Computed values

GGA-PBEsol gives C15 CaAl2 a lattice constant a of 7.949 angstrom, a volumetric mass density of 2.487 g cm⁻³ and a nearest-neighbor distance averaged over all atoms of 2.972 angstrom. As measured, CaAl2 (Fd-3m) has a = 8 Å (C15) and a density of 2.405 g/cm³ (X-ray density).
GLLB-SC predicts that beta-trilithium antimonide (shear strain of +3.6% between the [001] and [110] directions) has a directionally averaged hole effective mass (harmonic mean) of 0.329 m₀.
r²SCAN predicts that Ge1 Si2 Sn1 (space group #42) (uniaxial ε_[010] = -1.5%, ε⊥ = 0) (remark: doubtful: the gap is so narrow that the bands may be crossed or inverted) has a calculated bandgap of 0.1 eV.
r²SCAN predicts that Hf2Nb3H3 (space group P4/nmm) has a magnetic moment per atom of 0.0 μB per atom.